Calculations on Mg2YCa (P4/mmm) with DFT (r2SCAN) yield a field gradient Vzz (Ca) of -0.88 ×10²¹ V/m², a field gradient's asymmetry (Ca) of 0.00, a quadrupole coupling size (Ca) of 0.873 MHz, a highest NQR line (Ca) of 0.187 MHz, a field gradient Vzz (Y) of 3.69 ×10²¹ V/m² and a field gradient's asymmetry (Y) of 0.00.

With DFT (r2SCAN), we obtain for TlZn(SO4)Cl (P21/c) an electron density of states mass of 0.96 m_e, an effective density of conduction states at 300 K of 2.4e+19 per cm³, a distance to the next conduction band of 0.20 eV, a hole mass of 4.2 m_e, a hole density of states mass of 4.0 m_e and an effective density of valence states at 300 K of 2e+20 per cm³.